Simulation summary

crystal  space group  case  functional  remark  E_form [eV atom⁻¹]  measured
MoPt₂  Cmcm, no. 63  -  r2SCAN  -  -0.36  -
SrMgCuZn₂  Imm2, no. 44  -  r2SCAN  -  -0.14  -
Ba5Sr3Ca2Zn2  I4mm  I4mm order with 29% unlike pairs  HSE06  doubtful: it includes the strain energy of another functional's geometry  -0.03  -
MgCd₅SeTe₅  P3m1, no. 156  -  r2SCAN  -  -0.68  -
ZrSi₄C₅  P3m1, no. 156  -  RPA@r2SCAN  -  -0.16  -
Y₂TiWO₈  I-4, no. 82  -  r2SCAN  -  -3.32  -
YTi2Ga4  I4/mmm  -  r2SCAN  -  -0.61  -
Ti₂VPt  P4/mmm, no. 123  -  r2SCAN  -  -0.57  -
NaAg₂IrCl₆  R-3, no. 148  -  r2SCAN  -  -0.94  -
InSnSbS₅  Pnma, no. 62  non-spin-polarized  r2SCAN+rVV10  -  -0.52  -
double perovskite Ba₂CuOsO₆  -  -  r2SCAN  doubtful: it includes the strain energy of another functional's geometry  -1.91  -
AlInGa₄P₄Sb₂  C2, no. 5  -  PBEsol  -  -0.24  -
ThRh₃  Pm-3m, no. 221  -  AM05  -  -0.66  formation enthalpy = -321.7 kJ/mol (cubic, 298 K)
NpTaO₆  C2/m, no. 12  -  r2SCAN  -  -2.72  -
TlWBr₆  C2/c, no. 15  -  r2SCAN+U+rVV10  -  -0.62  -
AgAuSn  F-43m, no. 216  -  GAM  -  0.05  -
ordered Sr₀.₆₂₅Ca₀.₃₇₅Te  R-3m, no. 166  -  r2SCAN+rVV10  -  -1.99  -
Pt4Ag2Se3S3  P3m1  -  r2SCAN  -  -0.40  -
Ba₄PtSn  C2/c, no. 15  -  r2SCAN  -  -0.64  -
Ba3CaLa2Cu6O13  Cm  -  r2SCAN+U  -  -2.11  -
TeSe₂  C2/m, no. 12  -  r2SCAN+rVV10  -  0.04  -
Li₄FeO₄  P-1, no. 2  -  r2SCAN+U  -  -1.86  -
Pt₉Zn₂Sb  P4/mmm, no. 123  -  r2SCAN  -  -0.33  -
fluorite zirconia  -  -  revPBE+D3  -  -3.33  ZrO2 (monoclinic, P21/c): formation enthalpy = -258.5 kcal/mol, or -3.737 eV/atom (298 K)